Computed values

- monoclinic Nb2Ga3Al4 (space group C2/m, monoclinic): r²SCAN CIELAB lightness L* 79, a* -1, colour coordinate b* -1, colour coordinate C* (CIELAB) 1
- TaAgAu2 (space group R3m): r²SCAN CIELAB lightness L* 87, a* 0.00, colour coordinate b* 12, colour coordinate C* (CIELAB) 12
- tetragonal ScZr2SnC (space group P4/mmm, tetragonal): r²SCAN CIELAB lightness L* 74, a* 7, colour coordinate b* 2, colour coordinate C* (CIELAB) 7
- rhombohedral Sc4PdCu2Zn (space group R-3m, rhombohedral): r²SCAN CIELAB lightness L* 69, a* 2, colour coordinate b* 9, colour coordinate C* (CIELAB) 9
- tetragonal dizirconium silicide (space group I4/mcm, tetragonal): r²SCAN CIELAB lightness L* 76, a* 4, colour coordinate b* 0.00, colour coordinate C* (CIELAB) 4
- cubic ZrTiMnIr (space group F-43m, cubic): r²SCAN CIELAB lightness L* 82, a* -2, colour coordinate b* -3, colour coordinate C* (CIELAB) 4
- orthorhombic La2Rh4IrB4 (space group Fmmm, orthorhombic): r²SCAN CIELAB lightness L* 77, a* 0.00, colour coordinate b* 8, colour coordinate C* (CIELAB) 8
- orthorhombic TiPt4Zn3 (space group Pmma, orthorhombic): r²SCAN CIELAB lightness L* 78, a* 0.00, colour coordinate b* 0.00, colour coordinate C* (CIELAB) 0.00
- monoclinic Ca3Ag2Zn4 (space group C2/m, monoclinic): r²SCAN CIELAB lightness L* 86, a* 2, colour coordinate b* -4, colour coordinate C* (CIELAB) 4
- orthorhombic ZrV3C (space group Pnma, orthorhombic): r²SCAN CIELAB lightness L* 78, a* 1, colour coordinate b* 1, colour coordinate C* (CIELAB) 1
- tetragonal Sr2MgZn3In4 (space group P-4m2, tetragonal): r²SCAN CIELAB lightness L* 80, a* 2, colour coordinate b* 0.00, colour coordinate C* (CIELAB) 3
- tetragonal Ba2Au7Zn (space group P-4m2, tetragonal): r²SCAN CIELAB lightness L* 79, a* 3, colour coordinate b* 6, colour coordinate C* (CIELAB) 6